In3 La3 Pt2 Rh1 (space group P-62m); DFT (r2SCAN); optical absorption per unit volume of a small spherical particle in water between 400 and 700 nm: 18 μm²/μm³; optical absorption per unit volume of a small spherical particle in water between 700 and 1350 nm: 6.8 μm²/μm³
YMgSn2 (space group P4/mmm); DFT (r2SCAN); optical absorption per unit volume of a small spherical particle in water between 400 and 700 nm: 17 μm²/μm³; optical absorption per unit volume of a small spherical particle in water between 700 and 1350 nm: 4.2 μm²/μm³
Be1 Np1 P1 (space group P63/mmc); DFT (r2SCAN); optical absorption per unit volume of a small spherical particle in water between 400 and 700 nm: 17 μm²/μm³; optical absorption per unit volume of a small spherical particle in water between 700 and 1350 nm: 5.5 μm²/μm³
Ga3 La1 Pt4 Sr2 (space group P-4m2); DFT (r2SCAN); optical absorption per unit volume of a small spherical particle in water between 400 and 700 nm: 22 μm²/μm³; optical absorption per unit volume of a small spherical particle in water between 700 and 1350 nm: 7.7 μm²/μm³
Au1 Si2 Ti2 (space group P4/mbm); DFT (r2SCAN); optical absorption per unit volume of a small spherical particle in water between 400 and 700 nm: 14 μm²/μm³; optical absorption per unit volume of a small spherical particle in water between 700 and 1350 nm: 4.8 μm²/μm³
Hf3C2N (space group Immm); DFT (r2SCAN); optical absorption per unit volume of a small spherical particle in water between 400 and 700 nm: 17 μm²/μm³; optical absorption per unit volume of a small spherical particle in water between 700 and 1350 nm: 16 μm²/μm³
Cu1 Zn3 (space group Cmcm); DFT (r2SCAN); optical absorption per unit volume of a small spherical particle in water between 400 and 700 nm: 11 μm²/μm³; optical absorption per unit volume of a small spherical particle in water between 700 and 1350 nm: 4.0 μm²/μm³
In8 Na2 Pd1 (space group P4/mmm); DFT (r2SCAN); optical absorption per unit volume of a small spherical particle in water between 400 and 700 nm: 8.1 μm²/μm³; optical absorption per unit volume of a small spherical particle in water between 700 and 1350 nm: 2.1 μm²/μm³
Ba2 Ge4 Pt3 Rh1 (space group P-4m2); DFT (r2SCAN); optical absorption per unit volume of a small spherical particle in water between 400 and 700 nm: 26 μm²/μm³; optical absorption per unit volume of a small spherical particle in water between 700 and 1350 nm: 5.3 μm²/μm³
Fe1 Ir1 Mn1 V1 (space group F-43m); DFT (r2SCAN); optical absorption per unit volume of a small spherical particle in water between 400 and 700 nm: 9.0 μm²/μm³; optical absorption per unit volume of a small spherical particle in water between 700 and 1350 nm: 2.7 μm²/μm³
Ba2LaPtO6 (space group Fm-3m); DFT (r2SCAN); optical absorption per unit volume of a small spherical particle in water between 400 and 700 nm: 2.1 μm²/μm³; optical absorption per unit volume of a small spherical particle in water between 700 and 1350 nm: 3.6 μm²/μm³
Au6 Ga1 Sn1 (space group R-3); DFT (r2SCAN); optical absorption per unit volume of a small spherical particle in water between 400 and 700 nm: 15 μm²/μm³; optical absorption per unit volume of a small spherical particle in water between 700 and 1350 nm: 3.4 μm²/μm³
Al5 Au3 Y2 (space group Ibam); DFT (r2SCAN); optical absorption per unit volume of a small spherical particle in water between 400 and 700 nm: 16 μm²/μm³; optical absorption per unit volume of a small spherical particle in water between 700 and 1350 nm: 6.7 μm²/μm³
Ag3BO3 (space group R32); DFT (r2SCAN); optical absorption per unit volume of a small spherical particle in water between 400 and 700 nm: 10 μm²/μm³; optical absorption per unit volume of a small spherical particle in water between 700 and 1350 nm: 4.7 μm²/μm³
Au1 Bi3 Pd6 (space group C2/m); DFT (r2SCAN); optical absorption per unit volume of a small spherical particle in water between 400 and 700 nm: 16 μm²/μm³; optical absorption per unit volume of a small spherical particle in water between 700 and 1350 nm: 4.7 μm²/μm³
Ca1 Cu4 Pd8 (space group I4/mmm); DFT (r2SCAN); optical absorption per unit volume of a small spherical particle in water between 400 and 700 nm: 17 μm²/μm³; optical absorption per unit volume of a small spherical particle in water between 700 and 1350 nm: 5.4 μm²/μm³